monoclinic InVO2 (C2/m) by r2SCAN+U => elastic constant (C44) 44.4 GPa, elastic constant (C55) 39.5 GPa, elastic constant (C66) 66.6 GPa, elastic constant (C15) 0.1 GPa, elastic constant (C25) -5.3 GPa, elastic constant (C35) 3.3 GPa
orthorhombic HfZrRh (Cmcm) by r2SCAN => elastic constant (C11) 234 GPa, elastic constant (C12) 115 GPa, elastic constant (C13) 110 GPa, elastic constant (C22) 198 GPa, elastic constant (C23) 112 GPa, elastic constant (C33) 235 GPa
monoclinic Y2Pt3Al9 (C2/c) by r2SCAN => elastic constant (C44) 79.5 GPa, elastic constant (C55) 80.6 GPa, elastic constant (C66) 88.5 GPa, elastic constant (C15) 4.1 GPa, elastic constant (C25) -2.1 GPa, elastic constant (C35) 5.6 GPa
triclinic Au2InSbSe4 (P1) by r2SCAN+rVV10 => elastic constant (C24) -18.0 GPa, elastic constant (C25) -1.8 GPa, elastic constant (C26) -1.0 GPa, elastic constant (C34) -4.8 GPa, elastic constant (C35) -2.5 GPa, elastic constant (C36) -2.7 GPa
monoclinic HfSnS4 (P2/m) by r2SCAN+rVV10 => elastic constant (C11) 122 GPa, elastic constant (C12) 31.6 GPa, elastic constant (C13) 10.9 GPa, elastic constant (C22) 148 GPa, elastic constant (C23) 9.6 GPa, elastic constant (C33) 31.0 GPa
orthorhombic V2RhPd3 (Pmm2) by r2SCAN => elastic constant (C44) 119 GPa, elastic constant (C55) 45.4 GPa, elastic constant (C66) 117 GPa
tetragonal TaRhZn2 (P4mm) by r2SCAN => elastic constant (C11) 233 GPa, elastic constant (C12) 123 GPa, elastic constant (C13) 132 GPa, elastic constant (C33) 188 GPa, elastic constant (C44) 99.1 GPa, elastic constant (C66) 96.1 GPa
orthorhombic Na2AuSb (Cmcm) by r2SCAN+rVV10 => elastic constant (C11) 59.4 GPa, elastic constant (C12) 11.2 GPa, elastic constant (C13) 5.5 GPa, elastic constant (C22) 60.4 GPa, elastic constant (C23) 33.0 GPa, elastic constant (C33) 56.1 GPa
tetragonal La2MoO5 (I4/m) by r2SCAN+U => elastic constant (C11) 241 GPa, elastic constant (C12) 86.4 GPa, elastic constant (C13) 89.3 GPa, elastic constant (C33) 213 GPa, elastic constant (C44) 48.9 GPa, elastic constant (C66) 60.8 GPa
hexagonal Y6PdSi2 (P-62m) by r2SCAN => elastic constant (C11) 103 GPa, elastic constant (C12) 51.3 GPa, elastic constant (C13) 50.7 GPa, elastic constant (C33) 95.0 GPa, elastic constant (C44) 44.1 GPa
orthorhombic Co3PdGa4 (Pmmm) by r2SCAN => elastic constant (C44) 38.8 GPa, elastic constant (C55) 92.0 GPa, elastic constant (C66) 94.3 GPa
monoclinic Ca2PtRuO6 (C2/m) by r2SCAN => elastic constant (C44) 71.1 GPa, elastic constant (C55) 91.3 GPa, elastic constant (C66) 36.1 GPa, elastic constant (C15) 17.4 GPa, elastic constant (C25) -35.5 GPa, elastic constant (C35) -26.4 GPa
triclinic C25H24AgN8O3P (P1) by r2SCAN+rVV10 => elastic constant (C11) 13.6 GPa, elastic constant (C12) 10.2 GPa, elastic constant (C13) 7.9 GPa, elastic constant (C22) 20.4 GPa, elastic constant (C23) 12.8 GPa, elastic constant (C33) 22.2 GPa
orthorhombic Ba5P2OS (Cmc21) by r2SCAN+rVV10 and r2SCAN => elastic constant (C44) 13.4 GPa, elastic constant (C55) 31.8 GPa, elastic constant (C66) 24.0 GPa
monoclinic ScPt2Si2 (C2/m) by r2SCAN => elastic constant (C46) -10.3 GPa
monoclinic C8H4N8 (P21) by r2SCAN+rVV10 => elastic constant (C11) 33.0 GPa, elastic constant (C12) 11.9 GPa, elastic constant (C13) 11.8 GPa, elastic constant (C22) 15.7 GPa, elastic constant (C23) 9.6 GPa, elastic constant (C33) 17.9 GPa
BiCuOS (P4/nmm) by r2SCAN => elastic constant (C11) 169 GPa, elastic constant (C12) 73.4 GPa, elastic constant (C13) 67.8 GPa, elastic constant (C33) 117 GPa, elastic constant (C44) 30.2 GPa, elastic constant (C66) 48.7 GPa
β-Ca2SiO4 by r2SCAN => elastic constant (C46) -6.1 GPa
Y2ScRu (Pnma) by r2SCAN => elastic constant (C44) 28.0 GPa, elastic constant (C55) 39.0 GPa, elastic constant (C66) 31.5 GPa
Au3Zn2In2 (C2/m) by r2SCAN (remark: elastically unstable) => elastic constant (C46) -21.5 GPa
triclinic C10H20Cl2CuN4O10 (P-1) by r2SCAN+rVV10 => elastic constant (C11) 29.6 GPa, elastic constant (C12) 14.8 GPa, elastic constant (C13) 13.4 GPa, elastic constant (C22) 55.4 GPa, elastic constant (C23) 17.7 GPa, elastic constant (C33) 30.8 GPa
tetragonal LiAg (I41/amd) by r2SCAN (remark: elastically unstable) => elastic constant (C11) 82.9 GPa, elastic constant (C12) 22.0 GPa, elastic constant (C13) 48.1 GPa, elastic constant (C33) 52.7 GPa, elastic constant (C44) 26.2 GPa, elastic constant (C66) -3.4 GPa
orthorhombic ZnSc4Se3 (Cmmm) by r2SCAN => elastic constant (C44) 30.0 GPa, elastic constant (C55) 78.4 GPa, elastic constant (C66) 35.9 GPa
URh2Ge2 (P4/nmm) by r2SCAN => elastic constant (C11) 221 GPa, elastic constant (C12) 98.8 GPa, elastic constant (C13) 131 GPa, elastic constant (C33) 211 GPa, elastic constant (C44) 40.3 GPa, elastic constant (C66) 47.2 GPa
monoclinic Ca2RhGa2 (C2/m) by r2SCAN => elastic constant (C46) 0.6 GPa
tetragonal NiGaCrO4 (P4122) by r2SCAN+U and HSE06 => elastic constant (C11) 344 GPa, elastic constant (C12) 137 GPa, elastic constant (C13) 165 GPa, elastic constant (C33) 311 GPa, elastic constant (C44) 101 GPa, elastic constant (C66) 75.1 GPa
CuGaTeS (I212121) by r2SCAN => elastic constant (C11) 92.6 GPa, elastic constant (C12) 54.3 GPa, elastic constant (C13) 51.8 GPa, elastic constant (C22) 92.2 GPa, elastic constant (C23) 53.5 GPa, elastic constant (C33) 93.8 GPa
triclinic Cu5Mn2O10 (P-1) by r2SCAN+U => elastic constant (C24) 0.8 GPa, elastic constant (C25) 11.2 GPa, elastic constant (C26) 15.8 GPa, elastic constant (C34) -8.8 GPa, elastic constant (C35) 28.9 GPa, elastic constant (C36) 8.3 GPa
Ba2MgSb2 (Cmc21) by r2SCAN+rVV10 => elastic constant (C44) 15.3 GPa, elastic constant (C55) 25.6 GPa, elastic constant (C66) 27.0 GPa
hexagonal La2CuZnSi2 (P-6m2) by r2SCAN => elastic constant (C11) 164 GPa, elastic constant (C12) 46.0 GPa, elastic constant (C13) 54.3 GPa, elastic constant (C33) 115 GPa, elastic constant (C44) 51.4 GPa
Cs2TlPaS4 (P2/m) by r2SCAN+rVV10 => elastic constant (C46) 5.4 GPa
triclinic C6H9F6NdO9 (P-1) by r2SCAN+rVV10 => elastic constant (C44) 10.3 GPa, elastic constant (C55) 12.0 GPa, elastic constant (C66) 14.5 GPa, elastic constant (C14) 1.2 GPa, elastic constant (C15) -0.5 GPa, elastic constant (C16) 4.8 GPa